Computed values

According to r2SCAN, HfAgGa2 (space group P4/mmm) has a unit cell volume (4 atoms) of 68.37 Å³.